Simulation summary

| Formula | Space group | System | Theory | Remark | Result |
|---|---|---|---|---|---|
| NaCuZrS3 | Cmcm | Tb on Na's site | r2SCAN with HSE06 band edges | further charges may be stable | number of unpaired electrons outside 4f shells in charge state +2 0.00; number of unpaired electrons outside 4f shells in charge state +1 1 |
| orthorhombic ScAgBaSe2S | Cmcm | (0 0 1) surface, top layer half a plane of BaAgS, then Se, from the bulk band edges | DFT (r2SCAN) | - | valence band maximum below the vacuum level 4.12 eV |